Calculations on ScMnBi2O6 in C2/c with r2SCAN+U yield an elastic constant (C46) of -1.2 GPa.